Computed values

## AlITe in Pnma, Be_Al
the study of a defect (r²SCAN+rVV10, along one configuration coordinate) results
defect Huang-Rhys factor S: 17.9